Simulation summary

crystal, space group, functional, bandwidth of the spin-wave dispersion [meV]
V6NiSb, #200, r²SCAN, 153
Ca3Mg2Ni2As4, P-3m1, r²SCAN, 210
BaNiRuAs2, #119, r²SCAN, 126